At the r2SCAN+rVV10 level, GaZrTe3 in R-3 shows a volume of the unit cell (hexagonal axes, 30 atoms) of 926.7 Å³.
At the r2SCAN meta-GGA level, Pt2NiCu9 in Cmmm shows a unit cell volume (Z = 2) of 289.8 Å³.
According to MACE-MPA-0 (machine-learned potential), Pb4Te3Se in Pm-3m has a volume of the conventional unit cell of 274.1 Å³ and a number of formula units Z of 1.
At the MS2 level, HfN in P63/mmc shows a unit cell volume (4 atoms) of 47.26 Å³ and a volume per atom of 11.81 Å³.
According to r2SCAN meta-GGA, Pb$_8$Te in I4/mmm has a unit-cell volume of 562.4 Å³ and a number of formula units Z of 2.
According to r2SCAN meta-GGA, RuIr$_2$ in P$\bar{3}$m1 has a unit cell volume (3 atoms) of 41.91 Å³.
According to SCAN, zinc-blende gallium monophosphide in F$\bar{4}$3m has a unit cell volume of 162.2 Å³, a number of formula units Z of 4 and a volume per atom of 20.28 Å³.
According to r2SCAN meta-GGA, K$_6$Si$_2$O$_7$ in P2$_1$/c has a conventional cell volume of 508.5 Å³ and a number of formula units Z of 2.
According to optPBE-vdW, trilithium niobate in C2/m has a unit cell volume of 152.2 Å³ and a number of atoms in the cell of 16.
According to GFN1-xTB (tight binding), Ti$_2$CN in P4/mmm has a unit cell volume of 38.11 Å³ and a number of formula units Z of 1.
According to r2SCAN meta-GGA, HgSn$_2$Se$_3$ in I4/mmm has a unit cell volume of 311.9 Å³ and a number of formula units Z of 2.
According to MACE-MPA-0 (machine-learned potential), TaNbN$_2$ in P$\bar{6}$m2 has a unit cell volume of 43.64 Å³ and a number of formula units Z of 1.
According to DFT-LDA, LuRu in Pm$\bar{3}$m has a cell volume of 34.37 Å³ and a number of formula units Z of 1.
According to MACE-MPA-0 (machine-learned potential), Pb$_4$TeSO$_{10}$ in Cm has a unit cell volume (Z = 2) of 572.7 Å³.
At the MACE-MPA-0 (machine-learned potential) level, Cu3Au-type Au$_3$Li shows a unit cell volume (4 atoms) of 67.78 Å³.
At the DFT (PBEsol) level, Ca$_2$MgS$_3$ in Immm shows a unit cell volume (Z = 2) of 248.9 Å³.
At the r2SCAN+rVV10 level, uranium tetraboride in P4/mbm shows a unit cell volume (Z = 4) of 200.6 Å³.
According to MACE-MPA-0 (machine-learned potential), Ti4N5 in I4/m has a unit cell volume of 187.0 Å³ and a number of formula units Z of 2.
At the r2SCAN meta-GGA level, RbAl(CN2)2 in I4/mcm shows a unit cell volume of 532.2 Å³, a number of atoms in the cell of 32 and a volume per atom of 16.63 Å³.
At the r2SCAN meta-GGA level, Zr2WN4 in P63/mmc shows a unit cell volume (Z = 2) of 173.0 Å³.
According to DFT (PBE), tetragonal SrHfO3 in I4/mcm has a conventional cell volume (20 atoms) of 279.8 Å³.
According to r2SCAN+U, LuCuO$_3$ in P2$_1$2$_1$2 has a cell volume (60 atoms) of 711.0 Å³.
At the DFT (PBE) level, Ta$_2$NbGe$_6$ in C222 shows a unit cell volume (18 atoms) of 295.1 Å³ and a volume per atom of 16.40 Å³.
According to DFT (PBEsol), InScN2 in R3m has a cell volume (hexagonal axes) of 178.0 Å³, a number of atoms in the cell of 12 and a volume per atom of 14.83 Å³.